Simulation summary

TaVC₂ in R3̄m, #166 by DFT (PBEsol) → total magnetic moment 0.00 μB/formula unit